Computed values

Within DFT-r2SCAN, Li2NbO3 (Immm) is found to have a volume of the unit cell (Z = 2) of 109.7 Å³ and a volume per atom of 9.140 Å³.
Within r2SCAN+rVV10, o-CsCu₅S₃ is found to have a unit-cell volume (18 atoms) of 327.2 Å³.
Within DFT-r2SCAN, GeInSc (No. 63) is found to have a volume of the conventional unit cell (12 atoms) of 249.7 Å³.
LiTiIrSi (F-43m) was studied in TPSS, where its volume of the unit cell equals 211.5 Å³ and its number of atoms in the cell equals 16.